{"formula": "amorphous (SiO2)0.726(B2O3)0.146(La2O3)0.127", "xc": "r²SCAN+rVV10", "remark": "a learned potential made the glass", "harmonic c_V at 100 K [J/(g K)]": 0.232, "harmonic c_V at 150 K [J/(g K)]": 0.341, "harmonic c_V at 200 K [J/(g K)]": 0.431, "harmonic c_V at 250 K [J/(g K)]": 0.506, "harmonic c_V at 300 K [J/(g K)]": 0.569, "harmonic c_V at 400 K [J/(g K)]": 0.665}